Simulation summary

r2SCAN + spin-orbit coupling run on Ca3VCl8 (R-3m) finished: orbital moment μL of V with magnetisation parallel to [110] = -0.024 μ_B
r2SCAN with HSE06 band edges run on Mg2GeO4 (Imma), F on O's site, site 8h at 0 0.01 0.22, in the growth that favours it most finished: formation energy at the VBM for charge state +1 = -2.65 eV, formation energy at the VBM for charge state -1 = 5.93 eV
r2SCAN+rVV10 run on copper antimony diselenide (R3m) finished: electron occupation of the 3d subshell per copper atom = 9.6, occupied Cu 3d band centre relative to EF = -3.03 eV, electron occupation of the 5s subshell per antimony atom = 1.9, occupied Sb 5s band centre relative to EF = -9.01 eV, electron occupation of the 5p subshell per antimony atom = 2.7, electron occupation of the 4p subshell per selenium atom = 4.5
DFT (r2SCAN) run on niobium carbide (0001) (P6_3/mmc), top layer a half layer of Nb, then C, Nb, C, Nb and C finished: direction-averaged surface stress (tensile positive) = 0.1 N/m
r2SCAN+rVV10 with HSE06 band edges run on GaAl3Sb4 (P-43m), V_Al defect, in the growth regime where the defect forms most readily finished: defect formation energy at mid-gap = 2.47 eV
r2SCAN+rVV10+SOC run on C12H36Cl12O6S6Tc3 (P-1) finished: maximum local spin moment = 2.450 μ_B, maximum absolute local orbital moment = 0.033 μ_B
DFT (r2SCAN) run on FeAuSn2 (P-3m1) finished: CIELAB lightness L* = 84, a* (CIELAB colour) = 1, b* coordinate in CIELAB colour space = 1, CIELAB chroma = 1
SevenNet-0 (machine-learned potential) run on SrSbAsO6 (P312) finished: V/N = 14.0 Å³ per atom